Computed values

crystal & space group & theory & result \\
\hline
Sb$_2$Se$_3$ (antimony(III) selenide) & P2$_1$/m & r2SCAN+rVV10 & volume of the conventional unit cell 285.9 Å³; number of atoms in the cell 10 \\
TiWZn$_4$ & P4/mmm & r2SCAN meta-GGA & cell volume (Z = 1) 86.82 Å³ \\
InBiSe2 & Cm & r2SCAN meta-GGA & cell volume 916.9 Å³; number of atoms in the cell 32; volume per atom 28.65 Å³ \\
AsI$_3$ (arsenic(III) iodide) & P6$_3$ & DFT-LDA & conventional cell volume 278.6 Å³; number of formula units Z 2 \\
B$_2$PSb & R3m & GGA-PBEsol & unit cell volume (hexagonal axes, 12 atoms) 175.4 Å³ \\
InAlN$_2$ & R-3m & revPBE & conventional cell volume (hexagonal axes) 130.4 Å³; number of formula units Z 3 \\
LuTaN$_2$F$_2$ & P-4m2 & PBE+rVV10L & volume of the conventional unit cell (Z = 1) 71.70 Å³ \\
RbFeO$_6$I & P312 & HSE06 hybrid DFT & volume of the unit cell (9 atoms) 139.4 Å³ \\
Ba$_3$Mg$_3$In$_2$Ga & P-62m & HSE06 hybrid DFT & cell volume 296.4 Å³; number of formula units Z 1 \\
Rb$_3$VOSe$_3$ & Pnma & r2SCAN+rVV10 & cell volume V 966.7 Å³; number of atoms in the cell 32; volume per atom 30.21 Å³ \\
HgS (mercuric sulfide) & P4$_2$/mnm & r2SCAN meta-GGA & conventional cell volume (Z = 4) 220.0 Å³ \\
Al2PSb & R-3m & GGA-PBEsol & cell volume V (hexagonal axes) 231.9 Å³; number of atoms in the cell 12 \\
Sc2Ti2Sn2N & I4/mmm & MACE-MPA-0 (machine-learned potential) & cell volume V 264.4 Å³; number of formula units Z 2 \\
CaIrNi & Imma & r2SCAN meta-GGA & volume of the unit cell (Z = 4) 197.3 Å³ \\
LaCu$_4$Si$_2$ & P2/m & GGA-PBEsol & volume of the conventional unit cell 106.8 Å³; number of atoms in the cell 7 \\
wolframite InTaO4 & P2/c & WC & conventional cell volume 146.3 Å³; number of formula units Z 2 \\
beta-trisilicon tetranitride & - & DFT-LDA & unit cell volume (14 atoms) 144.6 Å³; volume per atom 10.33 Å³ \\
LaCrGeO$_5$ & Pbam & r2SCAN+U & cell volume V 382.7 Å³; number of atoms in the cell 32; volume per atom 11.96 Å³ \\
Zr$_6$ScGa$_2$C$_3$ & C2/m & MACE-MPA-0 (machine-learned potential) & volume of the conventional unit cell (Z = 2) 421.5 Å³ \\
VFeF$_6$ & R-3 & r2SCAN meta-GGA & conventional cell volume (hexagonal axes) 301.4 Å³; number of atoms in the cell 24; volume per atom 12.56 Å³ \\
β-Ga2O3 & C2/m & MACE-MPA-0 (machine-learned potential) & unit-cell volume 218.6 Å³; number of formula units Z 4 \\
La2Pd6Cu & Fm-3m & r2SCAN meta-GGA & cell volume V 672.8 Å³; number of atoms in the cell 36; volume per atom 18.69 Å³ \\
AmOCl (americium(III) oxychloride) & P4/nmm & GGA-PBEsol & unit cell volume 104.0 Å³; number of formula units Z 2 \\
Ga$_2$MoO$_5$ & P-1 & r2SCAN meta-GGA & cell volume 350.1 Å³; number of atoms in the cell 32; volume per atom 10.94 Å³ \\